NiTi(PO4)2 (R3)
functional: r2SCAN+U and HSE06
maximum thickness-shear electromechanical coupling coefficient k²: 0.3 %
largest effective e_31 of a substrate-clamped film: 0.11 C/m2
largest energy harvesting figure of merit e_31,f²/ε: 0.14 GPa

Sc2MgPd4Ga (P4/mmm)
functional: r2SCAN
volume-specific absorption cross-section σ_abs/V of a small sphere in H₂O (400–700 nm): 27 μm²/μm³
volume-specific absorption cross-section σ_abs/V of a small sphere in H₂O (700–1350 nm): 5.2 μm²/μm³

zinc-blende CdSe (F-43m), interstitial Cd
functional: a hydrogen-like model (on r2SCAN's band mass)
remark: a hydrogen-like estimate
depth of the donor charge transition level from the CBM: 0.02 eV
deepest defect level measured from the nearest band edge: 0.06 eV

GeIrTe (P21/c), p-type transport
functional: HSE06 with spin–orbit coupling
Seebeck coefficient at 600 K and a carrier concentration of 1e+18 cm⁻³: 631 μV/K
Seebeck coefficient at 600 K and a carrier concentration of 1e+19 cm⁻³: 434 μV/K
Seebeck coefficient at 600 K and a carrier concentration of 1e+20 cm⁻³: 245 μV/K
Seebeck coefficient at 600 K and a carrier concentration of 1e+21 cm⁻³: 102 μV/K

BaGaBi2 (C2/c)
functional: r2SCAN+rVV10
magnitude of e²qQ/h at the Ga site: 6.21 MHz
highest Ga NQR frequency: 3.39 MHz
principal component of the electric field gradient at the bismuth site: 45.7 ×10²¹ V/m²
η of the EFG at Bi: 0.52
magnitude of e²qQ/h at the Bi site: 466 MHz
highest Bi NQR frequency: 75.9 MHz

SrCuSbOSe2 (P21/m), holes
functional: r2SCAN with spin–orbit coupling
remark: The undoped crystal's own electrons and holes change the coefficient by 10 μV/K or more up to 10¹⁸ per cm³ at 900 K, and the second set's often at heavier doping and lower temperature too. Those values hang on the gap, and on giving electrons and holes the same relaxation time. r2SCAN usually makes a gap too narrow. HSE06 gives these bands a gap of 1.78 eV
max. power factor/τ (T = 300 K): 13 ×10¹⁰ W/(m K² s)
max. power factor/τ (T = 600 K): 26 ×10¹⁰ W/(m K² s)

Cs2CrH4F10 (P21/c)
functional: r2SCAN+U and HSE06
optical permittivity ε_opt: 2.07
ionic dielectric constant: 3.20
refractive index: 1.44
birefringence: 0.050
sub-gap reflectivity R: 0.032
optical polarizability: 15.6 Å³ per formula unit

CsMn2SbBr2 (Cmcm)
functional: r2SCAN
site magnetic moment (max.): 4.18 μB
μ_0M: 0.00 T
energetic preference for ferromagnetism over the lowest-lying alternative ordering: -284.2 meV per magnetic atom

CsMgF3 (Pm-3m)
functional: r2SCAN
remark: without LO-TO splitting
maximum zone-center phonon frequency (no LO-TO splitting): 303 1/cm

Co2PdPt5 (I4/mmm)
functional: r2SCAN
crystal density: 17.24 g/cc
mean nearest-neighbor separation: 2.733 Å
length of lattice vector a: 5.465 Å
cell parameter along the c axis: 7.736 Å
average bond length from Pt to its 12 closest atoms: 2.733 Å
average bond length from Pd to its 12 closest atoms: 2.733 Å

Nb2FeB2 (P4/mbm), double counting: fixed, bands: pbesol, kelvin: 600
functional: PBEsol+DMFT at 600 K with a fixed double counting
relative DMFT spectral weight of the magnetic ions at the poorer gap edge (taken as 0 for no gap or a gap set by a wide band): 0.00 %

YbNiGe (Pnma)
functional: r2SCAN
DOS at E_F with SOC: 1.83 per eV per atom

Ho3CrC3 (Cmcm)
functional: r2SCAN
remark: 4f moments left out
site magnetic moment (max.): 0.05 μB
μ_0M: 0.05 T
absolute DOS spin polarization at E_F: 30 %

Sm3TaO7 (C2221)
functional: r2SCAN
remark: signs depend on the cell's orientation
piezoelectric polarisation per unit strain, e14: -0.17 C/m2
piezoelectric polarisation per unit strain, e25: 0.05 C/m2
piezoelectric polarisation per unit strain, e36: -0.24 C/m2

largely disordered PbTa on amorphous Al2O3 with 4.5 O/nm² between them
functional: r2SCAN with HSE06 band edges
remark: a learned potential made the glass; doubtful
p-SBH: 3.961 eV

K2Na4Fe2O5 (P42/mnm)
functional: r2SCAN+U
principal component of the electric field gradient at the potassium site: 1.43 ×10²¹ V/m²
η of the EFG at K: 0.94
magnitude of e²qQ/h at the K site: 2.08 MHz
highest K NQR frequency: 1.19 MHz
principal component of the electric field gradient at the iron site: -8.46 ×10²¹ V/m²
η of the EFG at Fe: 0.82

Ba3Pb2Cl10 (R-3m)
functional: r2SCAN+rVV10
mass-specific isochoric heat capacity at 298 K: 0.307 J g⁻¹ K⁻¹

HfS2 (P21/m), holes
functional: HSE06 with spin–orbit coupling
Seebeck coefficient at 600 K and a carrier concentration of 1e+18 cm⁻³: 637 μV/K
Seebeck coefficient at 600 K and a carrier concentration of 1e+19 cm⁻³: 440 μV/K
Seebeck coefficient at 600 K and a carrier concentration of 1e+20 cm⁻³: 254 μV/K
Seebeck coefficient at 600 K and a carrier concentration of 1e+21 cm⁻³: 121 μV/K

ZnS2O6·6H2O (P-1)
functional: r2SCAN+rVV10
Bader partial charge averaged over Zn sites: 1.47 e
Bader partial charge averaged over H sites: 0.64 e
Bader partial charge averaged over S sites: 3.31 e
Bader partial charge averaged over O sites: -1.31 e

BaGa2Ge2 (P-3m1)
functional: r2SCAN
avg. Bader vol. (Ba): 27.9 Å^3
avg. Bader vol. (Ga): 20.0 Å^3
avg. Bader vol. (Ge): 28.2 Å^3

Ba2Al (I4/mmm), substitutional Zn on the Al site, site fraction 1/9
functional: r2SCAN
remark: doubtful
ΔE_sub: -0.23 eV

Ra3ZnGe2O8 (P-3m1)
functional: r2SCAN
principal component of the electric field gradient at the zinc site: -0.71 ×10²¹ V/m²
η of the EFG at Zn: 0.00
magnitude of e²qQ/h at the Zn site: 2.09 MHz
highest Zn NQR frequency: 0.626 MHz
principal component of the electric field gradient at the germanium site: -7.01 ×10²¹ V/m²
η of the EFG at Ge: 0.00

Ag7Te (Fm-3m)
functional: r2SCAN
interband ε_2 at 0.5 eV: 78
interband ε_2 at 0.75 eV: 85
interband ε_2 at 1 eV: 56
interband ε_2 at 1.25 eV: 44
interband ε_2 at 1.5 eV: 30
interband ε_2 at 2 eV: 11

Cr2FeIr3 (Cmmm)
functional: r2SCAN
N(E_F): 0.64 per eV per atom